Computed values

compound  symmetry  theory  result
monoclinic Ag2TeS3  Cc  SevenNet-0 (machine-learned potential)  unit cell volume 589.6 Å³; number of formula units Z 4
KOH  R3m  DFT (r2SCAN)  unit cell volume (hexagonal axes, 9 atoms) 132.2 Å³
La2MgGe2  P4/mbm  DFT (r2SCAN)  unit cell volume (Z = 2) 261.2 Å³
OsFeNi4  Pmmm  MACE-MPA-0 (machine-learned potential)  unit cell volume (6 atoms) 70.28 Å³
cubic BaSrZrNbO6  F-43m  hybrid DFT (HSE06)  unit cell volume 554.8 Å³; number of atoms in the cell 40; volume per atom 13.87 Å³
Sb3AsO6  P21  r²SCAN+rVV10  unit cell volume 334.0 Å³; number of formula units Z 2
rhombohedral La2Ni3Zn  R-3m  revTPSS  unit cell volume (hexagonal axes) 301.9 Å³; number of formula units Z 3
tetragonal InAl2P3  I-4m2  DFT (LDA)  unit cell volume (Z = 2) 257.6 Å³
TaVGa  Cmcm  DFT (r2SCAN)  unit cell volume (24 atoms) 362.4 Å³
trigonal Zn2SeTe  P3m1  PET-OMat-S (machine-learned potential)  unit cell volume 106.4 Å³; number of formula units Z 1
Zr5NbBC4  C2/m  hybrid DFT (HSE06)  unit cell volume 306.1 Å³; number of atoms in the cell 22
cubic SrCd3O4  Pm-3m  AM05  unit cell volume (Z = 1) 112.4 Å³
La2MgAg  P4/mmm  DFT (r2SCAN)  unit cell volume 118.1 Å³; number of atoms in the cell 4
tetragonal PbZnHg2S4  I-42m  PET-MAD-S 1.6 (machine-learned potential)  unit cell volume (16 atoms) 414.8 Å³; volume per atom 25.93 Å³
orthorhombic Fe2Ni  Cmcm  DFT (r2SCAN)  unit cell volume (12 atoms) 138.8 Å³
tetragonal MoCoNi2  I4/mmm  DFT (PBEsol)  unit cell volume (Z = 2) 90.66 Å³